Computed values

Task: estimate the PBEsol+SOC result for ruthenium bismuth aluminum oxide (RuBi2AlO6) in #148 (remark: another spin order may be lower).
Answer: magnetic moment per formula unit 0.95 μB

Task: estimate the DFT-r2SCAN result for cobalt zinc germanide (CoZnGe) in #44.
Answer: total magnetic moment 0.00 μB/formula unit

Task: estimate the DFT-r2SCAN result for the Lu-Ni-Cd-In compound LuNiCdIn4 in #123.
Answer: magnetic moment per formula unit 0.00 μB

Q: What does r2SCAN+rVV10 give for Bi2Cu4Sb2O4S5 in #139?
A: The total magnetic moment is 0.00 μB/formula unit.

Q: What does DFT-PBEsol give for tantalum iron silicide (TaFeSi) in #62?
A: The net magnetic moment is 0.00 μB/formula unit.

Q: What does PBEsol+SOC give for RuNi2Ga in P4/mmm (remark: doubtful)?
A: The magnetic moment is 0.33 μB/formula unit.

Q: What does DFT-PBEsol give for LiSr3NbO6 in R-3c?
A: The magnetic moment per formula unit is 0.00 μB.

Q: What does DFT-r2SCAN give for lithium scandium plutonium oxide (LiScPu2O8) in #65?
A: The magnetic moment is 0.00 μB per formula unit.